Calculated properties

Calculations on KMg3PdAs3O12 (C2/c) with r²SCAN shifted to the HSE06 gap yield a n∞ of 1.77, a high-frequency dielectric constant of 3.12, an index of refraction at 589 nm of 1.79, a birefringence Δn at long wavelengths of 0.107, a 589 nm birefringence of 0.119 and a constringence of 41.

With r²SCAN+rVV10, we obtain for cubic cesium antimonide a theoretical energy band gap of 1.3 eV. As measured, it has a band gap of 1.6 eV (DO3).

Calculations on SnMgDy (I4/mmm) with r2SCAN yield a modulus of rigidity of 42.8 GPa, an E-modulus of 104 GPa, a ν of 0.22, a calculated density of 6.67 g/cc, a bulk modulus of 62.5 GPa and a universal anisotropy index A^U of 0.63.

With r2SCAN, we obtain for Hf2NbAu (P4/mmm) an average Bader charge of Hf of 1.04 e, an average Bader charge of Nb of -0.50 e and an average Bader charge of Au of -1.59 e.

With r²SCAN+rVV10, we obtain for Pm2LaCs3Te6 (C2/m) a me* of 0.50 m_e.

With r²SCAN+rVV10, we obtain for MnNiTeS (R3m) a magnetic moment of 0.0 μ_B/atom.

With r²SCAN+U, we obtain for Na4LiV3O8 (C2/m) a magnetic moment of 0.0 μ_B/atom.

With PET-MAD-S 1.6 (machine-learned potential), we obtain for RuNb3 (Fm-3m) a mean atomic volume of 17 A^3/atom.

With r2SCAN, we obtain for K3H2Br (P-3m1) a theoretical lowest direct bandgap of 4.223 eV.

Calculations on nitrogen on the germanium site in BeGeN2 (Pna2_1) with r²SCAN with HSE06 band edges yield a (+1/0) CTL above the VBM of 1.86 eV, a (+1/0) CTL below the CBM of 3.16 eV, a (0/-1) CTL above the VBM of 2.95 eV, a (0/-1) CTL below the CBM of 2.08 eV, a (-1/-2) CTL above the VBM of 3.41 eV and a (-1/-2) CTL below the CBM of 1.62 eV.

Calculations on Zn2Cd2MgO5 (C222_1) with r2SCAN yield a calculated density of 5.651 g/cc, a mean nearest-neighbour distance of 2.017 angstrom, an a-axis length of 4.781 angstrom, a lattice parameter b of 23.62 angstrom and a unit-cell edge length c of 4.786 angstrom.

With PBEsol, we obtain for aluminum niobate (P2/c) ((100) in-plane biaxial strain of +2%) a lowest Γ-point phonon frequency excluding acoustic modes (imaginary reported as negative) of 144.0 cm^-1, an ε∞ (isotropic average) of 5.058 and a long-wavelength index of refraction (isotropic average) of 2.249.

Calculations on indium monosulfide (R-3m) (strained +3% in shear between [11-20] and [0001]) with rVV10 yield a ΔE vs. the undeformed cell of 0.738 meV per atom and a shear stress component of 0.285 GPa.

With PBEsol, we obtain for ordered Mg0.75Zn0.25O (P4/nmm) ((001) in-plane biaxial strain of -1.5%) a mean atomic volume of 9 A^3/atom.

Calculations on Ni2PtCo2(110) surface (I4/mmm) (slab thickness = 3.6 Å) with HSE06 (remark: doubtful: the cells may be in different spin or electronic states, so their differences needn't come from the stated change) yield a DOS within ~0.2 eV of EF of 0.280 states/eV per atom, a spin polarization near the Fermi level of -9.58 % and a largest atomic spin magnetic moment of 2.219 μB.

With LDA, we obtain for Al2AuPtLa (P4/nmm) a DOS within ~0.2 eV of EF of 0.638 states/eV per atom.

Calculations on Au2Ho (I4/mmm) (single point on the r2SCAN geometry) with RPA yield an E_f of -0.9 eV per atom.

With r²SCAN+rVV10, we obtain for HfC(100) on Cd(10-10), coincidence cell 4 a work of separation per unit area of 1.44 J/m², a shortest interfacial contact distance of 2.29 angstrom and a work function of HfC minus that of Cd of 0.107 eV.

Calculations on holes in BeLiP (P4/nmm) with r²SCAN + SOC yield a thermopower S with 1e+18 carriers/cm³ at 900 K of 696 μV/K, a thermopower S with 1e+19 carriers/cm³ at 900 K of 498 μV/K, a thermopower S with 1e+20 carriers/cm³ at 900 K of 302 μV/K and a thermopower S with 1e+21 carriers/cm³ at 900 K of 124 μV/K.

Calculations on GeSb4S7 (P21/m) with r²SCAN+rVV10 yield an energy above the convex hull of 25 meV per atom, a cohesive energy Ec of 3.36 eV per atom, a calculated density of 4.46 g/cc and a formation energy with SOC of -0.288 eV per atom.

With HSE06, we obtain for lanthanum on the palladium site in PdLaSbO6 (P312) (remark: further charges may be stable) a (0/-1) CTL above the VBM of 0.47 eV and a (0/-1) CTL below the CBM of 3.08 eV.

With r2SCAN, we obtain for Nb13Zr3 (Pm-3m) an E_f of 0.1 eV per atom.

Calculations on yttrium orthoaluminate (P3m1) ((0001) in-plane biaxial strain of -3%) with HSE06 yield a theoretical energy band gap of 4.7 eV.

With HSE06, we obtain for Zr2CuSb3 (P-4m2) a theoretical energy band gap of 0.0 eV.

Calculations on P3221 SiO2(10-10) on P4/ncc Sr3SiO5(110) with r²SCAN+rVV10 yield a shortest interfacial contact distance of 1.59 angstrom.

With r2SCAN, we obtain for ordered Hg0.125Cd0.875Te (F-43m) (remark: signs depend on the cell's orientation) a frequency-doubling coefficient d14 of -102 pm/V.

With HSE06 + SOC, we obtain for the InxGa1−xAs (x = 0.1875)/AlAs heterojunction, (001) orientation, at the in-plane lattice constant of GaAs a conduction band offset ΔEc (positive if lower in In0.1875Ga0.8125As) of 0.275 eV, a valence band offset ΔEv (positive if lower in AlAs) of 0.662 eV, a theoretical band gap Eg of In0.1875Ga0.8125As of 1.03 eV and a theoretical band gap Eg of AlAs of 1.97 eV.

With r2SCAN, we obtain for w-boron nitride (T/K = 600) a κL,a of 320 W/m-K, a lattice thermal conductivity κl in the b direction of 320 W/m-K and a κph ∥ c of 310 W/m-K.

Calculations on Co2CuSe4 (C2/m) with r2SCAN yield an ωp of 2.81 eV, a √⟨v_F²⟩ of 3.57 ×10⁵ m/s, a λ × ρ0 of 26.0 ×10⁻¹⁶ Ω m², a ħω_p,min of 2.14 eV, a highest plasma frequency ωp in any direction of 3.14 eV and a ρλ product along the best axis of 21.3 ×10⁻¹⁶ Ω m².

Calculations on a bismuth-site vacancy in Bi2Sr2O2S3 (C2/m) with r²SCAN with HSE06 band edges (remark: further charges may be stable) yield a zero-phonon line for electron capture in charge state -2 of 1.14 eV, a relaxation energy for electron capture in charge state -2 of 0.67 eV, an average phonon energy for electron capture in charge state -2 of 29 meV, a lower bound on the HR factor for electron capture at charge -2 of 22.7, a classical NMP barrier (e⁻ capture, initial charge state -2) of 0.08 eV and a peak photon energy emitted if electron capture by the -2 charge state is radiative of 0.47 eV.

With r2SCAN, we obtain for B2NAs (P-4m2) a mean atomic volume of 10 A^3/atom.

Calculations on Ga3RbP6O20 (C222_1) with r2SCAN yield a theoretical lowest direct bandgap of 5.66 eV.